First-principles data

Calculations on GaZn₈ in #166 with r2SCAN yield a total spin moment of 0.00 μB per formula unit.

With r²SCAN+rVV10, we obtain for SrAsBr in #11 a total magnetic moment of 0.00 μB per formula unit.

Calculations on PbIr₄B₄ in #86 with PBE yield a net magnetic moment of 0.00 μB/formula unit.

With LDA, we obtain for Mn₂Cd₂SeTe₃ in #156 (remark: another spin order may be lower) a total spin moment per formula unit of 9.99 μB.

With HSE06+D3, we obtain for Cs2NaGaAs2 in Ibam a net moment per formula unit of 0.00 μB.

Calculations on SnHf₂B₂ in #166 with r2SCAN yield a net magnetic moment of 0.00 μB per formula unit.

Calculations on Zn2Be3O5 in Cmc21 with r²SCAN+rVV10 yield a total magnetic moment of 0.00 μB/formula unit.

Calculations on MoZnSr₂N₄ in #82 with PBE yield a magnetic moment per formula unit of 0.00 μB.

Calculations on RuNiTc₂ in #63 with r2SCAN yield a magnetic moment of 0.00 μB/formula unit.

Calculations on Ga₄NiCo₃Pt₄ in #2 with r2SCAN (remark: another spin order may be lower) yield a magnetic moment per formula unit of 5.05 μB.

Calculations on GaAuIr in #99 with r2SCAN yield a magnetic moment of 0.00 μB/formula unit.

Calculations on HoSiS₃ in #148 with r²SCAN+rVV10 (remark: 4f moments left out) yield a total spin moment of 0.00 μB per formula unit.

Calculations on LuPdGa2 in Cmcm with r2SCAN yield a magnetic moment of 0.00 μB/formula unit.

Calculations on W₂O₅Br₂ in #12 with r²SCANh yield a total spin moment per formula unit of 0.00 μB.

Calculations on Be₇SiN₆ in #166 with r2SCAN yield a net moment of 0.00 μB/formula unit.

Calculations on NaCs₂SbS₄ in #121 with r²SCAN+rVV10 yield a magnetic moment of 0.00 μB/formula unit.

With r²SCAN+rVV10, we obtain for Co₆C₁₃O₁₂S₂ in #9 a total magnetic moment of 0.00 μB/formula unit.

With r2SCAN, we obtain for FePt3Ni8 in P2/m (remark: another spin order may be lower) a total spin moment of 10.43 μB/formula unit.

Calculations on Bi2RuO7 in P4mm with r²SCAN+rVV10 yield a net magnetic moment of 0.00 μB per formula unit.

Calculations on UPdGa in P-62m with r2SCAN (remark: other calculations of this phase find no net moment) yield a magnetic moment of 2.37 μB per formula unit.

Calculations on PtNiCuO₄ in #74 with r²SCAN+U yield a total magnetization per formula unit of 1.00 Bohr magnetons.

With PBE, we obtain for Al₂EuSi₂ in #164 a net magnetic moment of 6.87 μB/formula unit.

Calculations on AlCu₂RuSi in #107 with r2SCAN yield a net magnetic moment of 0.00 μB/formula unit.

Calculations on Mg4ZnSe5 in R3m with r²SCAN+rVV10 yield a net magnetic moment of 0.00 μB/formula unit.

With r²SCAN+U+rVV10, we obtain for CsCo2RhCl8 in R-3 a total spin moment of 6.0 μB/formula unit.

Calculations on NbVMn2 in P4/mmm with r2SCAN yield a magnetic moment of 1.42 μB per formula unit.

Calculations on ZrBr₃ in #193 with r²SCAN+rVV10 yield a net moment of 0.00 μB/formula unit.

Calculations on MoTaSe₃Te in #156 with rev-vdW-DF2 (remark: doubtful) yield a total magnetic moment of 0.16 μB per formula unit.

Calculations on Pt₄Co in #166 with r2SCAN (remark: other calculations of this phase find no net moment) yield a magnetic moment of 2.91 μB/formula unit.

Calculations on TiNiBa₂O₅ in #194 with r²SCAN+rVV10 yield a magnetic moment per formula unit of 0.00 μB.

With HSE03, we obtain for IrMn₂Ge in #123 (remark: other calculations of this phase find no net moment) a total magnetic moment of 7.85 μB/formula unit.

Calculations on Ni₃Np₂P₄ in #115 with r2SCAN yield a magnetic moment of 0.00 μB/formula unit.